crystal & space group & theory & computed direct gap Eg^dir [eV] & measured \\
\hline
NaNbO2F2 & P2_1/c & r²SCAN+rVV10 & 4.07 & - \\
BaSc2OF6 & Cmmm & HSE & 6.70 & - \\
TlSbSe2 & Pm & HSE & 0.84 & TlSbSe2 (monoclinic, P21): band gap = 0.82 eV (single crystal) \\
BaAgCoF6 & F-43m & r²SCAN+U & 3.38 & - \\
Li3FeNbO5 & C2/c & r²SCAN+U & 1.23 & - \\
KSnBr5 & R32 & HSE & 3.09 & - \\
K2SnS3 & Cmc2_1 & HSE & 2.39 & - \\
CsSrTeCl & P4/mmm & r²SCAN+rVV10 & 2.31 & - \\